First-principles data

DFT (r2SCAN) run on Ba7Ir12B12 (space group R-3m) finished: B = 115 GPa